Computed values

1. V3Sb (Pm-3m): r²SCAN root-mean-square Fermi speed ⟨v_F²⟩^(1/2) 3.30 10⁵ m/s, plasma frequency along the a axis 2.59 eV, plasma frequency ω_p along b 2.59 eV, intraband plasma frequency for c-axis polarisation 2.59 eV